Calculated properties

compound; symmetry; theory; result; measured
tetragonal SrAu4ZnIn; I-4m2, tetragonal; DFT (r2SCAN); "energy above hull 30 meV/atom; cohesive energy 3.25 eV/atom; states at Fermi level 0.35 per eV per atom; unenhanced Sommerfeld coefficient 5.74 mJ/(mol K²); density 12.38 g/cm³; formation energy with spin-orbit coupling -0.490 eV/atom"; -
rhombohedral CaMg3Bi3; R-3, rhombohedral; r2SCAN+rVV10; "energy above hull 107 meV/atom; cohesive energy 2.65 eV/atom; states at Fermi level 0.49 per eV per atom; unenhanced Sommerfeld coefficient 8.12 mJ/(mol K²); density 5.65 g/cm³; formation energy with spin-orbit coupling -0.480 eV/atom"; -
tetragonal Ti4Rh4Pt5; I4/m, tetragonal; DFT (r2SCAN); "energy above hull 70 meV/atom; cohesive energy 6.13 eV/atom; states at Fermi level 0.52 per eV per atom; unenhanced Sommerfeld coefficient 15.9 mJ/(mol K²); density 13.6 g/cm³; formation energy with spin-orbit coupling -0.823 eV/atom"; -
orthorhombic Cu3MnO6; Cmmm, orthorhombic; r2SCAN+U; "energy above hull 80 meV/atom; states at Fermi level 0.17 per eV per atom; unenhanced Sommerfeld coefficient 3.9 mJ/(mol K²); density 5.74 g/cm³"; -
SrPd5Te2; Immm; DFT (r2SCAN); "energy above hull 123 meV/atom; cohesive energy 3.90 eV/atom; states at Fermi level 0.53 per eV per atom; unenhanced Sommerfeld coefficient 10.00 mJ/(mol K²); density 8.82 g/cm³; formation energy with spin-orbit coupling -0.533 eV/atom"; -
Y2AsO; R-3m; DFT (r2SCAN); "energy above hull 279 meV/atom; cohesive energy 5.73 eV/atom; states at Fermi level 0.36 per eV per atom; unenhanced Sommerfeld coefficient 3.36 mJ/(mol K²); density 5.90 g/cm³"; -
triclinic Ag7MnF12; P-1, triclinic; r2SCAN+U; "energy above hull 25 meV/atom; states at Fermi level 0.13 per eV per atom; unenhanced Sommerfeld coefficient 6.0 mJ/(mol K²); density 6.28 g/cm³"; -
tetragonal BaZnInSn2; I-4m2, tetragonal; DFT (r2SCAN); "energy above hull 68 meV/atom; cohesive energy 2.88 eV/atom; states at Fermi level 0.23 per eV per atom; unenhanced Sommerfeld coefficient 2.75 mJ/(mol K²); density 6.33 g/cm³; formation energy with spin-orbit coupling -0.401 eV/atom"; -
cubic CaMg2; Fd-3m, cubic; DFT (r2SCAN); "energy above hull 0.0 meV/atom; cohesive energy 1.96 eV/atom; states at Fermi level 0.60 per eV per atom; unenhanced Sommerfeld coefficient 4.23 mJ/(mol K²); density 1.73 g/cm³"; -
orthorhombic EuGe2; Cmmm, orthorhombic; DFT (r2SCAN); "energy above hull 54 meV/atom; cohesive energy 3.87 eV/atom; states at Fermi level 0.45 per eV per atom; unenhanced Sommerfeld coefficient 3.21 mJ/(mol K²); density 6.97 g/cm³"; EuGe2 (hexagonal, EuGe2 type, P-3m1): density = 6.67 g/cm³ (pycnometry)
hexagonal Hf3NiPt2Al3; P-62m, hexagonal; DFT (r2SCAN); "energy above hull 1 meV/atom; cohesive energy 6.07 eV/atom; states at Fermi level 0.20 per eV per atom; unenhanced Sommerfeld coefficient 4.23 mJ/(mol K²); density 11.72 g/cm³; formation energy with spin-orbit coupling -0.975 eV/atom"; -
La2Mg; I4/mmm; DFT (r2SCAN); "energy above hull 7 meV/atom; cohesive energy 3.28 eV/atom; states at Fermi level 0.69 per eV per atom; unenhanced Sommerfeld coefficient 4.86 mJ/(mol K²); density 4.93 g/cm³"; -